Simulation summary

According to GFN1-xTB (tight binding), Nb (Fddd) (remark: doubtful: it relaxed to a cell whose proportions differ from the given one's by over 8%) has a unit cell volume (8 atoms) of 157.4 Å³ and a volume per atom of 19.68 Å³.